Simulation summary

Crystal, Symmetry, System, Method, Remark, Result
orthorhombic Li3BS3, Pnma, "nitrogen substituting for sulfur, crystallographic site 8d, x/a = 0.08, y/b = 0.59, z/c = 0.24", r2SCAN with HSE06 band edges, -, N_unpaired (q = +1) 0.00; N_unpaired (q = 0) 1; N_unpaired (q = -1) 0.00
trigonal Li4P2S6, P-3m1, "arsenic substituting for sulfur, lattice site 6i, frac. coords [0.23, 0.77, 0.24]", r2SCAN with HSE06 band edges, -, N_unpaired (q = +3) 0.00; N_unpaired (q = +2) 1; N_unpaired (q = +1) 0.00; N_unpaired (q = 0) 1; N_unpaired (q = -1) 0.00
tetragonal BaMgAsF, P4/nmm, fluorine-on-arsenic antisite, r2SCAN with HSE06 band edges, further charges may be stable, N_unpaired (q = +2) 0.00; N_unpaired (q = +1) 1; N_unpaired (q = 0) 0.00
tetragonal LiGeBO4, I-4, nitrogen substituting for oxygen, r2SCAN with HSE06 band edges, -, N_unpaired (q = +3) 0.00; N_unpaired (q = +2) 1; N_unpaired (q = +1) 0.00; N_unpaired (q = 0) 1; N_unpaired (q = -1) 0.00
ZrS3, P21/m, Zr vacancy, r2SCAN+rVV10 with HSE06 band edges, further charges may be stable, N_unpaired (q = +1) 1; N_unpaired (q = 0) 0.00; N_unpaired (q = -1) 1; N_unpaired (q = -2) 0.00
tetragonal AgCd2AlS4, I-42m, silver-site vacancy, r2SCAN with HSE06 band edges, further charges may be stable, N_unpaired (q = +1) 0.00; N_unpaired (q = 0) 1; N_unpaired (q = -1) 0.00
monoclinic Y2ZnO4, C2/m, zinc-site vacancy, r2SCAN with HSE06 band edges, -, N_unpaired (q = +2) 2; N_unpaired (q = +1) 1; N_unpaired (q = 0) 0.00; N_unpaired (q = -1) 1; N_unpaired (q = -2) 0.00
orthorhombic Li6NBr3, Ibca, bromine interstitial, r2SCAN with HSE06 band edges, -, N_unpaired (q = +1) 0.00; N_unpaired (q = 0) 1; N_unpaired (q = -1) 0.00
trigonal BaSb2O6, P-31m, nitrogen substituting for oxygen, r2SCAN with HSE06 band edges, -, N_unpaired (q = +1) 2; N_unpaired (q = 0) 1; N_unpaired (q = -1) 0.00
orthorhombic CaSe2O5, Pbca, "sulfur substituting for oxygen, 8c lattice site at (0.24, 0.13, 0.77) in reduced coordinates", r2SCAN with HSE06 band edges, further charges may be stable, N_unpaired (q = +2) 0.00; N_unpaired (q = +1) 1; N_unpaired (q = 0) 0.00
orthorhombic Si2ON2, Cmc21, manganese substituting for silicon, r2SCAN with HSE06 band edges, further charges may be stable, N_unpaired (q = +1) 2; N_unpaired (q = 0) 3; N_unpaired (q = -1) 4; N_unpaired (q = -2) 5
tetragonal BaMgO2, P4/nmm, "oxygen-site vacancy, 2a position with (x, y, z) = (0.75, 0.25, 0)", r2SCAN with HSE06 band edges, further charges may be stable, N_unpaired (q = +2) 0.00; N_unpaired (q = +1) 1; N_unpaired (q = 0) 0.00